Within r2SCAN, TcRh₃Na₄S₈ (space group R3̄m, #166) is found to have an E_above_hull of 54 meV/atom, a crystal binding energy relative to isolated atoms of 4.05 eV atom⁻¹, a density of states at the Fermi energy of 0.13 per eV per atom, a Sommerfeld parameter γ from the bare DOS at EF of 4.8 mJ/(mol K²) and a theoretical density of 4.40 g/cm³. In the lab, Ti3Zn2O8 (P4332) shows a density of 4.52 g/cm³ (ordered spinel, X-ray density). Within r2SCAN, defect spinel Ti₃Zn₂O₈ is found to have a volume V at T = 300 K of 11.41 Å³/atom, a theoretical density at a temperature of 300 K of 4.51 g/cm³, a static-lattice bulk modulus of 140 GPa, an incompressibility at 0 K of 138 GPa, an incompressibility at 300 K of 137 GPa and a Cp(300 K) of 244 J/(mol K). PdTb₂BaO₅ (space group P4/mbm, #127) was studied in r2SCAN, where its heat capacity at 50 K and constant volume equals 43.2 J/(mol K), its heat capacity at 100 K and constant volume equals 100.8 J/(mol K), its heat capacity at 200 K and constant volume equals 161.1 J/(mol K), its heat capacity at 298 K and constant volume equals 187.2 J/(mol K), its heat capacity at 600 K and constant volume equals 213.3 J/(mol K) and its heat capacity at 1000 K and constant volume equals 220.5 J/(mol K). As measured, LaAl2 (Fd-3m) has a standard entropy of 23.6 cal/(mol K) (298 K). Within r2SCAN, cubic Laves phase LaAl2 (space group Fd-3m) is found to have a S_vib(50 K) of 8.7 J/(mol K), a S_vib(100 K) of 30.3 J/(mol K), a S_vib(200 K) of 69.3 J/(mol K), a S_vib(298 K) of 96.3 J/(mol K), a S_vib(600 K) of 146.7 J/(mol K) and a S_vib(1000 K) of 184.5 J/(mol K). amorphous Hf50La39Si11 oxynitride with 13% N was studied in r2SCAN+rVV10 (remark: a learned potential made the glass), where its S_vib(300 K) equals 2.65 k_B per atom and its zero point energy EZP equals 64.9 meV/atom. LaFe2Ga (space group P63/mmc) was studied in PBEsol+DMFT, where its Sommerfeld constant equals 49.88 mJ/(mol K²). Cr₂FeS₄ (space group C2/m, #12) ((001) in-plane biaxial strain of -1.6%) was studied in PBEsol+DMFT, where its Sommerfeld constant equals 17.416 mJ/(mol K²). Ga₄MgSc₅ (space group P4/mmm, #123) was studied in r2SCAN, where its E_above_hull equals 83 meV/atom, its crystal binding energy relative to isolated atoms equals 3.84 eV atom⁻¹, its density of states at the Fermi energy equals 0.51 per eV per atom, its Sommerfeld parameter γ from the bare DOS at EF equals 11.9 mJ/(mol K²) and its theoretical density equals 4.51 g/cm³. Within r2SCAN, Be₃SrO₄ (space group P6̄2c, #190) is found to have a heat capacity at 50 K and constant volume of 13.6 J/(mol K), a heat capacity at 100 K and constant volume of 40.0 J/(mol K), a heat capacity at 200 K and constant volume of 85.6 J/(mol K), a heat capacity at 298 K and constant volume of 120.8 J/(mol K), a heat capacity at 600 K and constant volume of 170.4 J/(mol K) and a heat capacity at 1000 K and constant volume of 188.0 J/(mol K). Within PBEsol+DMFT, TiNi2Te3 (space group P21/m) is found to have a Sommerfeld constant of 18.624 mJ/(mol K²). Within r2SCAN, Au₅Sn with 4/20 substitution of Au atoms by Pd and 2/4 substitution of Sn atoms by In is found to have a relative volume of formation of -5.25 %, a formation energy of -0.166 eV/atom and a ΔE vs. competing phases of 0.028 eV/atom. Co₃Ta (space group I4/mmm, #139) was studied in PBEsol+DMFT, where its Sommerfeld constant equals 17.584 mJ/(mol K²). PtPd₂Y₃ (space group P2₁/m, #11) was studied in r2SCAN, where its E_above_hull equals 0.0 meV/atom, its crystal binding energy relative to isolated atoms equals 5.45 eV atom⁻¹, its density of states at the Fermi energy equals 0.60 per eV per atom, its Sommerfeld parameter γ from the bare DOS at EF equals 8.52 mJ/(mol K²), its theoretical density equals 8.42 g/cm³ and its DFT+SOC formation energy equals -1.061 eV atom⁻¹. Within r2SCAN, Sc4IrGe8 (space group Pmm2) is found to have an E_above_hull of 109 meV/atom, a crystal binding energy relative to isolated atoms of 4.72 eV atom⁻¹, a density of states at the Fermi energy of 0.36 per eV per atom, a Sommerfeld parameter γ from the bare DOS at EF of 11.2 mJ/(mol K²), a theoretical density of 6.64 g/cm³ and a DFT+SOC formation energy of -0.541 eV atom⁻¹. NiMgGeO₄ (space group Imma, #74) was studied in r2SCAN+U, where its heat capacity at 50 K and constant volume equals 8.4 J/(mol K), its heat capacity at 100 K and constant volume equals 37.8 J/(mol K), its heat capacity at 200 K and constant volume equals 94.5 J/(mol K), its heat capacity at 298 K and constant volume equals 126.0 J/(mol K), its heat capacity at 600 K and constant volume equals 159.6 J/(mol K) and its heat capacity at 1000 K and constant volume equals 168.7 J/(mol K). ZnPd₃Mn (space group Cmcm, #63) was studied in r2SCAN, where its E_above_hull equals 31 meV/atom, its crystal binding energy relative to isolated atoms equals 3.89 eV atom⁻¹, its density of states at the Fermi energy equals 0.27 per eV per atom, its Sommerfeld parameter γ from the bare DOS at EF equals 3.15 mJ/(mol K²) and its theoretical density equals 10.08 g/cm³. ordered Nb₀.₅Ta₁.₅Si (space group Fmm2, #42) was studied in PBEsol+DMFT, where its Sommerfeld constant equals 3.465 mJ/(mol K²). V₃SeS (space group Cmcm, #63) was studied in PBEsol+DMFT, where its Sommerfeld constant equals 10.750 mJ/(mol K²). When TiSi2 (Fddd) is measured, the heat capacity is 65.5 J/(mol K) (298.15 K). C54 TiSi2 (space group Fddd) was studied in r2SCAN, where its heat capacity at 50 K and constant volume equals 4.2 J/(mol K), its heat capacity at 100 K and constant volume equals 24.9 J/(mol K), its heat capacity at 200 K and constant volume equals 53.4 J/(mol K), its heat capacity at 298 K and constant volume equals 63.9 J/(mol K), its heat capacity at 600 K and constant volume equals 72.0 J/(mol K) and its heat capacity at 1000 K and constant volume equals 73.8 J/(mol K). Sn₂Zn₂ScY (space group P6₃/mmc, #194) was studied in r2SCAN, where its E_above_hull equals 0.0 meV/atom, its crystal binding energy relative to isolated atoms equals 3.54 eV atom⁻¹, its density of states at the Fermi energy equals 0.16 per eV per atom, its Sommerfeld parameter γ from the bare DOS at EF equals 2.28 mJ/(mol K²), its theoretical density equals 6.34 g/cm³ and its DFT+SOC formation energy equals -0.609 eV atom⁻¹. SrMgP3O2N5 (space group P21/c) was studied in r2SCAN, where its heat capacity at 50 K and constant volume equals 22 J/(mol K), its heat capacity at 100 K and constant volume equals 62 J/(mol K), its heat capacity at 200 K and constant volume equals 132 J/(mol K), its heat capacity at 298 K and constant volume equals 180 J/(mol K), its heat capacity at 600 K and constant volume equals 252 J/(mol K) and its heat capacity at 1000 K and constant volume equals 280 J/(mol K). Within PBEsol, Mg₂BaAs₂ (space group I4/mmm, #139) is found to have an absolute entropy at 298.15 K of 180.15 J/(mol K). Within PBEsol+DMFT, Ir₂CrMn (space group P2/m, #10) is found to have a Sommerfeld constant of 11.592 mJ/(mol K²). Sc₈GeAs₅ (space group I4̄, #82) was studied in r2SCAN, where its E_above_hull equals 52 meV/atom, its crystal binding energy relative to isolated atoms equals 4.89 eV atom⁻¹, its density of states at the Fermi energy equals 0.62 per eV per atom, its Sommerfeld parameter γ from the bare DOS at EF equals 20.6 mJ/(mol K²) and its theoretical density equals 4.87 g/cm³.